Calculated properties

We ran HSE06+SOC on conduction-band electrons in cubic AsIn4P3 [P-43m, no. 215] and found that its thermoelectric power (TEP) at 300 K with doping of 1e+18 per cubic centimetre is -170 uV/K and its thermoelectric power (TEP) at 300 K with doping of 1e+19 per cubic centimetre is -53 uV/K.